DFT results

| compound | symmetry | case | functional | E_g(G0W0) − E_g(HSE06) [eV] |
|---|---|---|---|---|
| trigonal Ba2BeH6 | P3m1 | start: HSE06 | derived from G0W0@HSE06 | 1.36 |
| Rb3SbSe2F4 | C2 | - | derived from G0W0@HSE06 | 1.63 |
| trigonal AuO3Rb3Sn2 | P-3m1 | start: HSE06 | derived from G0W0@HSE06 | 1.02 |
| CsRb2KS4 | P3m1 | - | derived from G0W0@HSE06 | 1.54 |